Calculated properties

r2SCAN+rVV10 gives the (110) facet of AgAlTeSe (Cc, no. 9) (outermost layer Se, subsurface Al, from the bulk band edges) a surface electron affinity of 4.02 eV.

DFT-HSE06 gives the (100) facet of CsN3O4 (Pca21, no. 29) (outermost layer O, subsurface Cs and N, from the bulk band edges) a surface electron affinity of 2.76 eV.

HLE17 gives a two-dimensional (2D) nanosheet of Ge2SeTe (in-plane strain: -1.5%, biaxial) (remark: doubtful) an electron affinity of 4.31 eV.

DFT-HSE06 gives the (11-1) surface of CuGaTeS (Cc) (ending in Cu over S, from the bulk band edges) a surface electron affinity of 4.03 eV.